Simulation summary

r²SCAN predicts that Rb6BaSnNb6O21 (space group R3) has a unit cell volume (hexagonal axes, Z = 3) of 1428 Å³.